First-principles data

| Compound | Symmetry | Theory | Result |
|---|---|---|---|
| CaPdRuGe2 | I-4m2 | PET-OMat-S (machine-learned potential) | volume of the unit cell (10 atoms) 186.3 Å³ |
| MgHfO3 | R-3 | r2SCAN meta-GGA | conventional cell volume (hexagonal axes) 340.5 Å³; number of formula units Z 6; volume per atom 11.35 Å³ |
| TaSe2F | Imma | mBEEF | unit cell volume 406.9 Å³; number of formula units Z 4 |
| B20 RuGe | P213 | SevenNet-0 (machine-learned potential) | unit cell volume 117.5 Å³; number of atoms in the cell 8 |
| MgCdCu4O6 | Pmm2 | DFT (PBEsol) | unit-cell volume 129.0 Å³; number of formula units Z 1; volume per atom 10.75 Å³ |
| Ta2Si | I4/mcm | MACE-MPA-0 (machine-learned potential) | cell volume V (Z = 4) 194.4 Å³; volume per atom 16.20 Å³ |
| SrAu2Al3 | P6/mmm | r2SCAN meta-GGA | volume of the unit cell 119.7 Å³; number of formula units Z 1 |
| Se | R-3m | PET-MAD-S 1.6+D3(BJ) (machine-learned potential) | volume of the unit cell (hexagonal axes, 6 atoms) 157.8 Å³ |
| HgB2S2 | P-3m1 | r2SCAN meta-GGA | conventional cell volume 84.20 Å³; number of formula units Z 1 |
| scheelite-type YVO4 | - | HSE06 hybrid DFT | conventional cell volume 282.0 Å³; number of formula units Z 4 |
| Fr2Au6SeS3 | Cm | DFT (PBEsol) | volume of the unit cell 711.0 Å³; number of formula units Z 2; volume per atom 29.63 Å³ |
| Al3B3N5Sb | Cm | r²SCAN+D3(BJ) | conventional cell volume 350.0 Å³; number of formula units Z 2; volume per atom 14.58 Å³ |
| Hg4TiGeSe8 | C2 | DFT-LDA | volume of the conventional unit cell 710.9 Å³; number of atoms in the cell 28; volume per atom 25.39 Å³ |
| Ba2AgTa3O10 | C2/m | r²SCAN+rVV10 | volume of the unit cell 466.2 Å³; number of formula units Z 2; volume per atom 14.57 Å³ |
| Ca4MnCu5Ni2As8 | I-42m | PET-OMat-S (machine-learned potential) | cell volume 708.3 Å³; number of atoms in the cell 40 |
| CdZnH2F2 | Cmmm | DFT (PBEsol) | unit-cell volume 138.1 Å³; number of atoms in the cell 12 |